Calculated properties

[hybrid DFT (HSE06)] Ag2FeSiS4 (space group Fmm2): V/N = 21.2 Å3/atom
[DFT (r2SCAN)] Ba2Mg3AuSn4 (space group P-4m2): average Bader volume per Ba atom = 29.4 Å^3, average Bader volume per Mg atom = 8.4 Å^3, average Bader volume per Au atom = 30.7 Å^3, average Bader volume per Sn atom = 42.0 Å^3
[DFT (r2SCAN)] CaMnIrSi2 (space group I-4m2): CIE L* = 76, colour parameter a* = 0.00, colour coordinate b* = 9, C* = 9
[DFT (r2SCAN)] Ti3NbIr2 (space group Cmmm): CIE L* = 84, colour parameter a* = 0.00, colour coordinate b* = 7, C* = 7
[r2SCAN shifted to the HSE06 gap] BiAmO2Cl2 (space group P4mm): refractive index for 589 nm light polarised normal to the c axis = 2.19, nc(589 nm) = 2.08
[DFT (r2SCAN)] Co2NiPtAl4 (space group R-3m): D(EF) = 0.21 per eV per atom
[DFT (r2SCAN)] Mn2Ir5Rh5 (space group Pmmm), periodic 1/1 multilayer: magnetization M = 0.36 Bohr magnetons per atom
[PET-OMat-S (machine-learned potential)] FePt2B (space group Pnma) (remark: without LO-TO splitting): ω_max(Γ) = 551 1/cm
[DFT (PBEsol)] calcium hexafluorotitanate, (001)-oriented film, roughly 8 Å in thickness, outermost F sites occupied by Cl: electron affinity χ = 4.80 eV
[DFT (r2SCAN)] BaCaSn (space group Pnma): occupation n_5p per Ba atom = 6.0, barium 5p band centre (filled states only, valence band top at zero) = -13.90 eV, occupation n_5s per Sn atom = 1.7, tin 5s band centre (filled states only, valence band top at zero) = -6.28 eV, occupation n_5p per Sn atom = 4.5, tin 5p band centre (filled states only, valence band top at zero) = -0.84 eV
[DFT (r2SCAN)] YZr5Al3 (space group P6_3/mcm): absorption cross section per unit volume of a small sphere in water from 400 to 700 nm = 12 μm²/μm³, absorption cross section per unit volume of a small sphere in water from 700 to 1350 nm = 5.0 μm²/μm³
[DFT (r2SCAN)] lanthanum arsenate (space group I4_1/a): first-neighbor distance r(As–O) = 1.70 Å, first-neighbor distance r(La–O) = 2.51 Å